{"formula": "CaAsP", "sg": "Pm", "case": "for T = 300 K", "xc": "r²SCAN", "median speed of heat-carrying phonons along the lowest-κ direction [km s⁻¹]": 1.9, "median relaxation time τ of the heat carriers in the most thermally resistive direction [ps]": 14}
{"formula": "Hf(SO4)2", "sg": "Pnma", "case": "for T = 300 K", "xc": "r²SCAN", "median group velocity vg of the heat carriers [km s⁻¹]": 2.4}
{"formula": "2H-WS2", "sg": "P63/mmc", "case": "for T = 300 K", "xc": "r2SCAN+rVV10", "median speed of heat-carrying phonons along the lowest-κ direction [km s⁻¹]": 1.4, "median relaxation time τ of the heat carriers in the most thermally resistive direction [ps]": 140}
{"formula": "C4H8Cl2CoO2", "sg": "C2/c", "case": "at 300 K", "xc": "r2SCAN+rVV10", "median group velocity vg of the heat carriers [km s⁻¹]": 2.4}
{"formula": "CaMoN3", "sg": "C2/m", "case": "at 300 K", "xc": "r²SCAN", "median speed of heat-carrying phonons along the highest-κ direction [km s⁻¹]": 2.7, "median lifetime of phonons carrying heat along the best-conducting direction [ps]": 5.5}
{"formula": "La2Hf2O5S2", "sg": "I4/mmm", "case": "for T = 600 K", "xc": "r²SCAN", "median speed of heat-carrying phonons along the lowest-κ direction [km s⁻¹]": 2.0, "median relaxation time τ of the heat carriers in the most thermally resistive direction [ps]": 23}
{"formula": "open-framework Si (Si24)", "sg": "Cmcm", "case": "for T = 300 K", "xc": "r²SCAN", "median speed of heat-carrying phonons along the highest-κ direction [km s⁻¹]": 3.8, "median lifetime of phonons carrying heat along the best-conducting direction [ps]": 59}
{"formula": "Ca2PdO4", "sg": "Pbam", "case": "for T = 600 K", "xc": "r²SCAN", "median speed of heat-carrying phonons along the highest-κ direction [km s⁻¹]": 3.0, "median lifetime of phonons carrying heat along the best-conducting direction [ps]": 2.5}
{"formula": "SrHfTeO6", "sg": "P-31c", "case": "for T = 600 K", "xc": "r²SCAN", "median speed of heat-carrying phonons along the highest-κ direction [km s⁻¹]": 2.1, "median lifetime of phonons carrying heat along the best-conducting direction [ps]": 5.5}
{"formula": "InSiTe3", "sg": "C2/m", "case": "for T = 300 K", "xc": "r2SCAN+rVV10", "median speed of heat-carrying phonons along the lowest-κ direction [km s⁻¹]": 1.4, "median relaxation time τ of the heat carriers in the most thermally resistive direction [ps]": 83}
{"formula": "ordered Hg0.5Cd0.5Te", "sg": "Pnma", "case": "for T = 300 K", "xc": "r2SCAN+rVV10", "median speed of heat-carrying phonons along the lowest-κ direction [km s⁻¹]": 0.61, "median relaxation time τ of the heat carriers in the most thermally resistive direction [ps]": 5.5}
{"formula": "ordered ZrSe1.5S1.5", "sg": "Pm", "case": "for T = 300 K", "xc": "r2SCAN+rVV10", "median speed of heat-carrying phonons along the highest-κ direction [km s⁻¹]": 2.2, "median lifetime of phonons carrying heat along the best-conducting direction [ps]": 19}
{"formula": "Fe(SeO4)F", "sg": "C2/c", "case": "for T = 300 K", "xc": "r2SCAN+U", "median speed of heat-carrying phonons along the lowest-κ direction [km s⁻¹]": 1.5, "median relaxation time τ of the heat carriers in the most thermally resistive direction [ps]": 3.7}
{"formula": "ZrTeS2", "sg": "P21/m", "case": "for T = 300 K", "xc": "r2SCAN+rVV10", "median speed of heat-carrying phonons along the highest-κ direction [km s⁻¹]": 2.1, "median lifetime of phonons carrying heat along the best-conducting direction [ps]": 21}
{"formula": "monoclinic NiP2", "case": "for T = 600 K", "xc": "r²SCAN", "median speed of heat-carrying phonons along the lowest-κ direction [km s⁻¹]": 2.5, "median relaxation time τ of the heat carriers in the most thermally resistive direction [ps]": 34}
{"formula": "NbSe2Cl2", "sg": "P-1", "case": "for T = 600 K", "xc": "r2SCAN+rVV10", "median speed of heat-carrying phonons along the lowest-κ direction [km s⁻¹]": 1.3, "median relaxation time τ of the heat carriers in the most thermally resistive direction [ps]": 22}
{"formula": "CsFeMo2O8", "sg": "P-3", "case": "for T = 300 K", "xc": "r2SCAN+U", "median speed of heat-carrying phonons along the highest-κ direction [km s⁻¹]": 1.6}
{"formula": "BTe", "sg": "R-3m", "case": "at 600 K", "xc": "r2SCAN+rVV10", "median speed of heat-carrying phonons along the highest-κ direction [km s⁻¹]": 2.1, "median lifetime of phonons carrying heat along the best-conducting direction [ps]": 24}
{"formula": "Ag2WS4", "sg": "P-42m", "case": "at 300 K", "xc": "r2SCAN+rVV10", "median speed of heat-carrying phonons along the lowest-κ direction [km s⁻¹]": 0.96, "median relaxation time τ of the heat carriers in the most thermally resistive direction [ps]": 16}
{"formula": "AuPS2", "sg": "Pm", "case": "for T = 600 K", "xc": "r2SCAN+rVV10", "median speed of heat-carrying phonons along the lowest-κ direction [km s⁻¹]": 1.1, "median relaxation time τ of the heat carriers in the most thermally resistive direction [ps]": 37}
{"formula": "BiSbTe3", "sg": "R3m", "case": "for T = 300 K", "xc": "r2SCAN+rVV10", "median speed of heat-carrying phonons along the highest-κ direction [km s⁻¹]": 1.0, "median lifetime of phonons carrying heat along the best-conducting direction [ps]": 14}
{"formula": "CdAs2", "sg": "I4122", "case": "for T = 600 K", "xc": "r2SCAN+rVV10", "median speed of heat-carrying phonons along the highest-κ direction [km s⁻¹]": 1.7, "median lifetime of phonons carrying heat along the best-conducting direction [ps]": 7.3}
{"formula": "K3AuSn4", "sg": "Pmmn", "case": "at 300 K", "xc": "r²SCAN", "median speed of heat-carrying phonons along the lowest-κ direction [km s⁻¹]": 0.99, "median relaxation time τ of the heat carriers in the most thermally resistive direction [ps]": 15}
{"formula": "příbramite (CuSbSe2)", "sg": "Pnma", "case": "at 300 K", "xc": "r2SCAN+rVV10", "median speed of heat-carrying phonons along the lowest-κ direction [km s⁻¹]": 1.3, "median relaxation time τ of the heat carriers in the most thermally resistive direction [ps]": 35}